{"compound": "TaCoNiGa", "space_group": "P42/mmc", "method": "HSE12s", "remark": "doubtful; another spin order may be lower", "magnetic moment per formula unit [μB]": 2.05}